TaW2 (I4/mmm, no. 139) by DFT (r2SCAN) -> unit-cell volume 98.85 Å³, number of atoms in the cell 6, volume per atom 16.48 Å³
AgCuSc2O4 (C2/m, no. 12) by DFT (r2SCAN) -> unit-cell volume 426.7 Å³, number of atoms in the cell 32, volume per atom 13.33 Å³
Ga5AuTe8 (P-42m, no. 111) by DFT (r2SCAN) -> unit-cell volume 436.0 Å³, number of formula units Z 1
CdZnGe2Bi4 (I-4) by optB88-vdW -> unit-cell volume 565.4 Å³, number of formula units Z 2, volume per atom 35.34 Å³
AgKS (Pnma, no. 62) by DFT-PBE -> unit-cell volume 398.0 Å³, number of formula units Z 4
Sn3SiO8 (Cmmm, no. 65) by hybrid DFT (HSE06) -> unit-cell volume (24 atoms) 260.2 Å³
Pb7Si3C4 (R3m, no. 160) by PET-MAD-S 1.6 (machine-learned potential) -> unit-cell volume (hexagonal axes, 42 atoms) 944.6 Å³
Hg4Te3S (P-43m, no. 215) by Stillinger-Weber (force field) -> unit-cell volume 250.8 Å³, number of formula units Z 1, volume per atom 31.35 Å³